Calculated properties

r²SCAN predicts that tetragonal Ca$_{2}$GaPN$_{4}$ [I$\bar{4}$] has a magnetization M of 0.00 μB/atom.
r²SCAN+rVV10 gives UO2Br [Cmcm] a magnetization M of 0.00 μB/atom.
HSE06 predicts that rhombohedral CuMn$_{2}$IO$_{6}$ [R3] has a magnetization M of 0.80 μB/atom.
r²SCAN predicts that monoclinic Hf$_{5}$ZrC$_{4}$ [C2/m] has a partial DOS of Hf 5d states at E$_{F}$ per eV and Hf atom of 0.89, a partial DOS of Zr 4d states at E$_{F}$ per eV and Zr atom of 0.29 and a partial DOS of C 2p states at E$_{F}$ per eV and C atom of 0.16.
r²SCAN gives tetragonal Sn$_{2}$CuTe$_{2}$F$_{2}$ [P$\bar{4}$m2] a computed band gap E$_{g}$ of 0.00 eV.
r²SCAN predicts that tetragonal YAu$_{2}$ [I4/mmm] has a shear modulus of 39.4 GPa, a modulus of elasticity of 105 GPa, a Poisson ratio of 0.34, a mass per unit volume of 12.8 g cm⁻³, a hydrostatic bulk modulus of 106 GPa and a universal elastic anisotropy index of 0.88.
DD-RSH-CAM gives antisite Bi on the Sr sublattice (BiSr) in trigonal SrBi$_{2}$O$_{6}$ [P$\bar{3}$1m] (remark: further charges may be stable) a (1+/0) charge transition level above the VBM of 4.02 eV and a (1+/0) charge transition level below the CBM of 0.05 eV.
r²SCAN predicts that tetragonal MgOs$_{2}$O$_{6}$ [P4$_{2}$/mnm] has a computed band gap E$_{g}$ of 0.36 eV.